Simulation summary

According to r2SCAN, Sr2Sc2(B2O5)(BO3)2 (P-1) has a unit-cell volume of 220.6 Å³ and a number of formula units Z of 1.

At the HISS level, HfFeSi (P4/nmm) shows a unit-cell volume of 89.18 Å³ and a number of formula units Z of 2.

At the HSE06 level, K3Cr(O2)4 (I-42m) shows a unit-cell volume (Z = 2) of 349.4 Å³.

At the PET-MAD-S 1.6 (machine-learned potential) level, PtInSi (F-43m) shows a unit-cell volume (12 atoms) of 228.7 Å³.

According to r2SCAN, RhH2 (Fm-3m) has a unit-cell volume of 81.24 Å³ and a number of formula units Z of 4.

According to PBEsol, Sr2YAgTe4 (P2/m) has a unit-cell volume (Z = 1) of 253.6 Å³.

At the mBEEF level, ordered ScZrSe1.5S1.5 (Pm) shows a unit-cell volume (10 atoms) of 236.2 Å³.

At the r2SCAN level, Ti2VCoZnSi (P4/nmm) shows a unit-cell volume of 167.5 Å³, a number of formula units Z of 2 and a volume per atom of 13.96 Å³.

According to vdW-DF-cx, GdPt2 (Fd-3m) has a unit-cell volume of 444.7 Å³ and a number of atoms in the cell of 24.

At the r2SCAN level, Tm2Ir3Cu (Cm) shows a unit-cell volume of 406.8 Å³ and a number of formula units Z of 4.

According to r2SCAN, Sn3GeS6Se2 (P1) has a unit-cell volume (12 atoms) of 345.4 Å³.

At the PBE level, CoFe (Pm-3m) shows a unit-cell volume of 23.10 Å³, a number of formula units Z of 1 and a volume per atom of 11.55 Å³.

According to SCAN, Cr3C2N (P-62m) (remark: doubtful) has a unit-cell volume of 48.39 Å³, a number of formula units Z of 1 and a volume per atom of 8.066 Å³.

According to r2SCAN, V2MoSe (P4/nmm) has a unit-cell volume of 129.7 Å³ and a number of formula units Z of 2.

According to rev-vdW-DF2, KNaYScTe4 (P2/m) has a unit-cell volume of 259.5 Å³, a number of formula units Z of 1 and a volume per atom of 32.44 Å³.

According to r2SCAN+U+rVV10, Rb2CuFeCl6 (C2/m) has a unit-cell volume of 502.6 Å³, a number of atoms in the cell of 20 and a volume per atom of 25.13 Å³.